With r2SCAN + spin-orbit coupling, we obtain for InFe₄Zr (F4̄3m, No. 216) a Zr orbital magnetic moment (spin quantization axis along a) of -0.020 μ_B and a Fe orbital magnetic moment (spin quantization axis along a) of 0.047 μ_B. Calculations on NiIrVS4 (Imma) with r2SCAN + spin-orbit coupling yield an orbital moment per V atom (M ∥ c) of -0.026 μ_B and a V orbital magnetic moment (spin quantization axis along a) of -0.033 μ_B. Calculations on MgMnNi2 (P4/mmm) with r2SCAN + spin-orbit coupling yield an orbital moment per Ni atom (M ∥ c) of 0.041 μ_B and a Ni orbital magnetic moment (spin quantization axis along a) of 0.039 μ_B. Calculations on GaFe₅Hf₂B₂ (Pbam, No. 55) with r2SCAN + spin-orbit coupling yield an orbital moment per Hf atom (M ∥ c) of -0.003 μ_B. With r2SCAN + spin-orbit coupling, we obtain for potassium pentafluoromanganate(III) (K₂MnF₅) (C2/c, No. 15) an orbital moment of Mn with magnetisation in the [0.01 0 1] direction of -0.026 μ_B. Calculations on Ni₁₀ZrLa (Pmmm, No. 47) with r2SCAN + spin-orbit coupling yield a La orbital magnetic moment (spin quantization axis along a) of -0.003 μ_B and a Zr orbital magnetic moment (spin quantization axis along a) of -0.003 μ_B. Calculations on RuMn₂Te₆ (P3̄1m, No. 162) with r2SCAN + spin-orbit coupling yield a Mn orbital moment for magnetization along [1 1̄ 0] of 0.047 μ_B. Calculations on CrSiF₆ (P1̄, No. 2) with r2SCAN + spin-orbit coupling yield an orbital moment of Cr with magnetisation in the [−0.74 1 −0.46] direction of -0.038 μ_B. With r2SCAN + spin-orbit coupling, we obtain for Zn₃CoLa₄ (P4/mmm, No. 123) an orbital moment per Co atom (M ∥ c) of 0.065 μ_B and a Co orbital magnetic moment (spin quantization axis along a) of 0.063 μ_B. Calculations on Na₂CuCO₇S (P2₁/m, No. 11) with r2SCAN + spin-orbit coupling yield an orbital moment of Cu with magnetisation in the [1 0 0.82] direction of 0.026 μ_B and an orbital moment of Cu with magnetisation in the [1 0 −0.41] direction of 0.028 μ_B. With r2SCAN + spin-orbit coupling, we obtain for Co5NiAl6 (Cmmm) a Ni orbital moment for magnetization along the b axis of 0.003 μ_B and a Ni orbital magnetic moment (spin quantization axis along a) of 0.003 μ_B. Calculations on CoMnP₆ (C2/m, No. 12) with r2SCAN + spin-orbit coupling yield a Co orbital moment for magnetization along the b axis of 0.003 μ_B. With r2SCAN + spin-orbit coupling, we obtain for Pt₈NiV₂ (Immm, No. 71) a V orbital moment for magnetization along the b axis of 0.007 μ_B. Calculations on Ru2MnGa (P4/mmm) with r2SCAN + spin-orbit coupling yield a Ru orbital magnetic moment (spin quantization axis along a) of 0.029 μ_B. With r2SCAN + spin-orbit coupling, we obtain for AgVSb (P4/nmm, No. 129) an orbital moment per V atom (M ∥ c) of -0.010 μ_B. With r2SCAN + spin-orbit coupling, we obtain for VS2 (P-6m2) an orbital moment per V atom (M ∥ c) of -0.008 μ_B and a V orbital magnetic moment (spin quantization axis along a) of -0.004 μ_B. Calculations on FeIrGa (P-62m) with r2SCAN + spin-orbit coupling yield an orbital moment per Fe atom (M ∥ c) of 0.100 μ_B. Calculations on AgPd₂Ni (P4/mmm, No. 123) with r2SCAN + spin-orbit coupling yield an orbital moment per Ni atom (M ∥ c) of 0.080 μ_B and a Ni orbital magnetic moment (spin quantization axis along a) of 0.073 μ_B. Calculations on AgMnSnSe4 (Imma) with r2SCAN + spin-orbit coupling yield an orbital moment per Ag atom (M ∥ c) of 0.004 μ_B and an Ag orbital magnetic moment (spin quantization axis along a) of 0.003 μ_B. With r2SCAN + spin-orbit coupling, we obtain for FeAl12 (Im-3) a Fe orbital magnetic moment (spin quantization axis along a) of 0.026 μ_B. Calculations on V6PdAs (Pm-3) with r2SCAN + spin-orbit coupling yield a V orbital magnetic moment (spin quantization axis along a) of -0.003 μ_B and a Pd orbital magnetic moment (spin quantization axis along a) of 0.010 μ_B. With r2SCAN + spin-orbit coupling, we obtain for silver chromium diselenide (AgCrSe₂) (R3̄m, No. 166) a Se orbital magnetic moment (spin quantization axis along a) of 0.002 μ_B. With r2SCAN + spin-orbit coupling, we obtain for IrFe₃Hf₂ (P6₃/mmc, No. 194) an orbital moment per Hf atom (M ∥ c) of -0.008 μ_B, an orbital moment per Fe atom (M ∥ c) of 0.059 μ_B and a Fe orbital magnetic moment (spin quantization axis along a) of 0.083 μ_B. Calculations on CoFeNb₆ (Pm3̄, No. 200) with r2SCAN + spin-orbit coupling yield a Co orbital magnetic moment (spin quantization axis along a) of 0.075 μ_B and a Fe orbital magnetic moment (spin quantization axis along a) of 0.051 μ_B.